When Ca6Se5S (C2/m) (300 K) is calculated with r2SCAN+rVV10, the grain-interior phonon thermal conductivity parallel to a at 100 nm grain size is 5.9 W/m·K, the grain-interior phonon thermal conductivity parallel to b at 100 nm grain size is 5.3 W/m·K and the single-grain lattice thermal conductivity κ_l (c axis, 100 nm grain) is 5.9 W/m·K.
We ran r2SCAN on Cu2MnHfS4 (I-42m) (300 K) and found that its grain-interior phonon thermal conductivity parallel to a at 100 nm grain size is 2.0 W/m·K, its grain-interior phonon thermal conductivity parallel to b at 100 nm grain size is 2.0 W/m·K and its single-grain lattice thermal conductivity κ_l (c axis, 100 nm grain) is 1.6 W/m·K.
We ran r2SCAN+U on CuMnTeO6 (P4_2nm) (300 K) and found that its grain-interior phonon thermal conductivity parallel to a at 100 nm grain size is 6.9 W/m·K, its grain-interior phonon thermal conductivity parallel to b at 100 nm grain size is 6.9 W/m·K and its single-grain lattice thermal conductivity κ_l (c axis, 100 nm grain) is 7.8 W/m·K.
When Ba3Co2RuO9 (Cm) (600 K) is calculated with r2SCAN+U, the grain-interior phonon thermal conductivity parallel to a at 100 nm grain size is 1.9 W/m·K, the grain-interior phonon thermal conductivity parallel to b at 100 nm grain size is 1.9 W/m·K and the single-grain lattice thermal conductivity κ_l (c axis, 100 nm grain) is 2.1 W/m·K.